First-principles data

In2Pd5Y (space group I4/mmm)
functional: r²SCAN
maximum ρλ over the transport axes: 25.9 ×10⁻¹⁶ Ω m²